Calculated properties

triclinic CsSb(CO$_{3}$)F$_{2}$ in P1 / PBE0 / ΔH$_{f}$ -1.93 eV/atom